Simulation summary

orthorhombic NaCuTiS<sub>3</sub> (Pnma, orthorhombic) by r2SCAN meta-GGA => avg. Bader vol. (Na) 9.5 Å^3, avg. Bader vol. (Cu) 11.8 Å^3, avg. Bader vol. (Ti) 8.9 Å^3, avg. Bader vol. (S) 26.7 Å^3
orthorhombic CsMnScSe<sub>3</sub> (Cmcm, orthorhombic) by r2SCAN+rVV10 => avg. Bader vol. (Cs) 36.7 Å^3, avg. Bader vol. (Mn) 13.7 Å^3, avg. Bader vol. (Sc) 11.0 Å^3, avg. Bader vol. (Se) 35.5 Å^3